First-principles data

Calculations on K2AlF5·H2O (space group Cmcm) with r2SCAN yield a centre of the most intense infrared absorption band of 3617 cm^-1, an intensity of the strongest infrared line of 788 km/mol, a total IR intensity of 3831 km/mol and a highest polar LO phonon frequency of 3638 cm^-1.
Calculations on Zn2CaP2 (space group P-3m1, #164) with r²SCAN+rVV10 yield a mass density of 4.12 g/cm³, a ΔE vs. competing phases of -105 meV/atom and a cohesive energy of 3.38 eV per atom.
With PBE0, we obtain for strontium silicofluoride (space group R-3m, #166) a total magnetic moment per atom of 0.00 μB/atom.
With r²SCAN+rVV10 with HSE06 band edges, we obtain for Fm-3m VH2(111) on Cmce Bi2TeO6(111) (remark: this method failed a lab check: a barrier's change between two metals on one substrate) an n-type barrier height of 0.25 eV and a p-type barrier height of 2.71 eV.